Simulation summary

According to r²SCAN, Zr2CBi (R3m) has a density of states at the Fermi level of 0.42 per eV per atom.
According to r²SCAN, HfWSi (Pnma) has a density of states at the Fermi level of 0.36 per eV per atom.